First-principles data

compound & symmetry & system & method & ratio of the quasiparticle effective mass to the band mass \\
\hline
Cr4Al11 & #2 & pressurized to 8 GPa & PBEsol+DMFT & 1.428 \\